Compound  Space group  Theory  E_above_hull [meV atom⁻¹]  Atomization energy per atom [eV/atom]  D(EF) [per eV per atom]  Band value of the electronic specific heat coefficient [mJ/(mol K²)]  Mass per unit volume [g/cm³]  Formation energy E_f calculated with spin–orbit coupling (SOC) [eV/atom]
tetragonal NbVIr₂  P4/mmm  r²SCAN  8  6.94  0.52  4.92  14.84  -0.603